DFT results

formula & space group & functional & result \\
\hline
LiPdAl2 & Fm-3m & DFT (PBE) & cell volume (16 atoms) 227.5 Å³ \\
cristobalite-type PNO & I212121 & DFT (PBEsol) & cell volume 151.3 Å³; number of atoms in the cell 12 \\
SrFeScO4 & P-1 & r2SCAN+U+rVV10 & cell volume (14 atoms) 191.0 Å³ \\
InGaBAs3 & P3m1 & RPBE & cell volume 141.2 Å³; number of formula units Z 1 \\
Ti3AuN & Pm-3m & r2SCAN+D3(BJ)-ATM & cell volume (5 atoms) 69.19 Å³ \\
Na3TaO4 & C2/c & DFT (r2SCAN) & cell volume 380.2 Å³; number of atoms in the cell 32 \\
HfZrC2 & P4/mmm & r2SCAN+rVV10 & cell volume 50.81 Å³; number of atoms in the cell 4 \\
Ga2CS & P63/mmc & PET-OMat-S (machine-learned potential) & cell volume (8 atoms) 108.0 Å³ \\
TaNb3Mn2 & Fmm2 & DFT (PBEsol) & cell volume 372.8 Å³; number of atoms in the cell 24; volume per atom 15.53 Å³ \\
ZrIrCuAl & P-43m & DFT (r2SCAN) & cell volume 250.6 Å³; number of formula units Z 4 \\
YFeWO6 & Pna21 & r2SCAN+U & cell volume (Z = 4) 418.0 Å³ \\
Hf2NbN2 & R-3m & PET-MAD-S 1.6 (machine-learned potential) & cell volume (hexagonal axes) 202.1 Å³; number of atoms in the cell 15 \\